First-principles data

Within r²SCAN, cubic perovskite strontium titanium oxide is found to have a volume of the conventional unit cell of 59.98 Å³ and a number of formula units Z of 1.

tetragonal Y2PdMn3Al4 (P-4m2) was studied in HSE, where its volume of the conventional unit cell (10 atoms) equals 196.7 Å³.

monoclinic Ba4Fe6ReO16 (C2) was studied in PBE+U, where its volume of the conventional unit cell (Z = 2) equals 1063 Å³ and its volume per atom equals 19.69 Å³.

monoclinic CoNiSn6 (C2/m) was studied in r²SCAN, where its volume of the conventional unit cell equals 353.0 Å³ and its number of formula units Z equals 2.

monoclinic lanthanum orthotantalate (LaTaO4) (P2/c) was studied in MACE-MPA-0 (machine-learned potential), where its volume of the conventional unit cell equals 168.9 Å³ and its number of formula units Z equals 2.

monoclinic Nb2AsP (Cm) was studied in PET-MAD-S 1.6 (machine-learned potential), where its volume of the conventional unit cell equals 402.1 Å³ and its number of formula units Z equals 6.

orthorhombic LaIrH5 (Immm) was studied in r²SCAN, where its volume of the conventional unit cell (14 atoms) equals 137.6 Å³.

Within r²SCAN, NbMo2SiN2 (P4mm) is found to have a volume of the conventional unit cell (6 atoms) of 73.54 Å³ and a volume per atom of 12.26 Å³.